First-principles data

Calculations on CdMn₂Cl₆ [P3̄1m] with r2SCAN+U+rVV10 shifted to the HSE06 gap yield a static index of refraction (electronic only) of 1.83, a high-frequency relative permittivity of 3.34, an index of refraction n for 589 nm light of 1.86, a birefringence Δn at long wavelengths of 0.048, a birefringence Δn at 589 nm of 0.051 and an Abbe's number of 40.

With r2SCAN+U shifted to the HSE06 gap, we obtain for MnNb(PO₄)₂ [P2₁/m] an index of refraction at 589 nm along a principal axis tilted 14° from a of 1.82, a b-axis refractive index at 589 nm of 1.95 and a principal index of refraction at λ = 589 nm with vibration direction 12° from c of 2.04.

With DFT (r2SCAN), we obtain for RuPo₂ [Pnnm] an E_form of -0.06 eV/atom.

Calculations on LaH₂I [R3̄m] with PET-MAD-S 1.6+D3(BJ) (machine-learned potential) yield an atomic volume of 20.7 Å³ per atom.